Zr4TaAl (space group No. 38) by PET-MAD-S 1.6 (machine-learned potential) -> V/N 21.0 A^3/atom
Ge2S5 (space group No. 12) by HSE -> V/N 24.8 A^3/atom
MgZnBe2Se4 (space group No. 82) by LDA -> V/N 19.6 A^3/atom
Rb2CdF2I2 (space group No. 139), biaxially strained by -1% in the (001) plane by r²SCAN -> V/N 28.4 A^3/atom
Ra2IBrF2 (space group No. 99) by r2SCAN+rVV10 -> V/N 29.0 A^3/atom
InGa4S7 (space group No. 31) by r2SCAN+rVV10 -> V/N 23.4 A^3/atom
Cr2S3Se (space group P3m1) by LDA -> V/N 16.0 A^3/atom
SrLaAg4 (space group Immm) by r²SCAN -> V/N 25.7 A^3/atom